Task: estimate the r2SCAN+rVV10 result for SrNdAgSe2S (Cmcm) (remark: 4f levels left out).
Answer: energy above hull 11 meV/atom and density 5.80 g/cm³

Task: estimate the r2SCAN result for CrPd12Pt3 (P4/mmm, tetragonal).
Answer: field gradient's asymmetry (Cr) 0.00

Q: What does a dielectric-dependent hybrid + SOC give for the KTa0.75Nb0.25O3/K0.5Na0.5TaO3 interface, pseudomorphic on K0.5Na0.5TaO3(001) (remark: this method failed a lab check: barrier for electrons)?
A: The electron barrier from the first layer into the second is 0.382 eV.

Task: estimate the r2SCAN+rVV10 result for Ba2CuAgAs2 (P-6m2, hexagonal).
Answer: bulk modulus 56 GPa

Q: What does r2SCAN+U give for BaMnP2O7 (P21/c)?
A: The bulk over shear modulus is 1.88, the longitudinal sound speed is 5.14 km/s, the transverse sound speed is 2.87 km/s, the mean sound speed is 3.19 km/s, the Debye temperature is 394 K and the minimum lattice thermal conductivity is 1.0 W/(m K).

Q: What does HSE06 give for LiH3N3C3O3Cl (R3m, rhombohedral)?
A: The calculated band gap is 6.39 eV.

Q: What does r2SCAN give for La5InS8 (I-4)?
A: The mean longitudinal polar phonon is 31 meV.

Q: What does r2SCAN give for Ca2AuN (Cmcm) (remark: metallic, and in good metals electrons carry most of the heat)?
A: The bulk over shear modulus is 1.94, the longitudinal sound speed is 4.23 km/s, the transverse sound speed is 2.34 km/s, the mean sound speed is 2.61 km/s, the Debye temperature is 288 K and the minimum lattice thermal conductivity is 0.68 W/(m K).

Q: What does r2SCAN+rVV10 give for Y3SnSe2 (C2/c, monoclinic)?
A: The states at the Fermi level per eV per atom of its element (Y 4d) is 0.43, the states at the Fermi level per eV per atom of its element (Sn 5s) is 0.003, the states at the Fermi level per eV per atom of its element (Sn 5p) is 0.15 and the states at the Fermi level per eV per atom of its element (Se 4p) is 0.051.

Task: estimate the r2SCAN result for CaThB8 (Cmmm).
Answer: volume 10.6 Å³/atom

Q: What does r2SCAN+rVV10 with HSE06 band edges give for a Sb atom occupying a Ge lattice site in CuInGeSe4 (I-4, tetragonal) (at the chemical potential limit most favorable to the defect)?
A: The formation energy with Fermi level at valence band top (charge +1) is 0.19 eV, the formation energy with Fermi level at valence band top (charge 0) is 1.00 eV and the formation energy with Fermi level at valence band top (charge -1) is 1.90 eV.

Q: What does r2SCAN give for GaAl4AsSb4 (R3m, rhombohedral) (+3% (0001) biaxial strain)?
A: The lowest optical phonon at the zone centre (negative if imaginary) is 40.18 cm⁻¹.

Q: What does r2SCAN give for Nb4Sn3 (I4/mmm, tetragonal)?
A: The states at Fermi level with spin-orbit coupling is 0.67 per eV per atom.

Task: estimate the r2SCAN result for SrZn2InGa (I4mm, tetragonal).
Answer: elastic constant (C11) 107 GPa, elastic constant (C12) 13.1 GPa, elastic constant (C13) 39.5 GPa, elastic constant (C33) 91.3 GPa, elastic constant (C44) 22.8 GPa and elastic constant (C66) 25.5 GPa

Q: What does r2SCAN with HSE06 band edges give for an O atom occupying a F lattice site in LiTiF5 (C2/c, monoclinic) (Wyckoff position 4e at (0, 0.93, 0.25)) (remark: further charges may be stable)?
A: The zero phonon line (electron capture at charge 0) is 3.72 eV, the relaxation energy (electron capture at charge 0) is 2.56 eV, the mean phonon energy (electron capture at charge 0) is 54 meV, the lower bound on the Huang Rhys factor (electron capture at charge 0) is 47.0 and the classical barrier to nonradiative capture (electron capture at charge 0) is 0.13 eV.

Task: estimate the r2SCAN result for AgInSn2 (R3m).
Answer: absorption of a small sphere in water (400 to 700 nm) 11 μm²/μm³ and absorption of a small sphere in water (700 to 1350 nm) 2.6 μm²/μm³